Simulation summary

- AlB2-type ZrB2: PBEsol volume of the unit cell (Z = 1) 30.23 Å³
- cubic BiFeSr2O6 in Fm-3m, No. 225: PBEsol (remark: not the ground state) volume of the unit cell (40 atoms) 534.1 Å³
- monoclinic TaMnF7 in P21/m, No. 11: PBE+U unit cell volume (18 atoms) 248.2 Å³
- cubic SnCu4Co in F-43m, No. 216: MS1 (remark: not the ground state; doubtful: the cell isn't fully relaxed) unit-cell volume 315.4 Å³, number of formula units Z 4, volume per atom 13.14 Å³
- hexagonal Ir3WY2 in P63/mmc, No. 194: r²SCAN unit cell volume 219.4 Å³, number of formula units Z 2
- SrAg2Te2 in P-3m1: r²SCAN unit cell volume (5 atoms) 147.4 Å³
- rhombohedral BiInNa2I6 in R3, No. 146: PET-OMAD-S (machine-learned potential) volume of the conventional unit cell (hexagonal axes, 30 atoms) 1216 Å³
- rhombohedral Be3Cu2Pt in R3m, No. 160: r²SCAN cell volume (hexagonal axes) 182.9 Å³, number of formula units Z 3
- triclinic SnBe2SiSb2As2 in P1, No. 1: HSE06 unit cell volume 184.6 Å³, number of formula units Z 1
- tetragonal AlHg2AgS4 in I-42m, No. 121: PET-OMat-S+D3(BJ) (machine-learned potential) cell volume V 372.1 Å³, number of atoms in the cell 16, volume per atom 23.26 Å³
- Mg3Hf2ZrO9 in Cmmm: r²SCAN unit cell volume (Z = 2) 409.8 Å³, volume per atom 13.66 Å³
- tetragonal Ga2Pt5Y in I4/mmm, No. 139: r²SCAN volume of the unit cell (Z = 2) 255.5 Å³
- trigonal SnSiO4 in P-3m1, No. 164: PBEsol conventional cell volume 263.1 Å³, number of formula units Z 2
- orthorhombic Ga2In2IrSr in Pmma, No. 51: r²SCAN cell volume (12 atoms) 260.2 Å³
- cubic RuMn2Ge in F-43m, No. 216: r²SCAN unit cell volume (Z = 4) 216.2 Å³, volume per atom 13.51 Å³
- monoclinic HfCd2O4 in C2/m, No. 12: r2SCANh unit cell volume (14 atoms) 188.8 Å³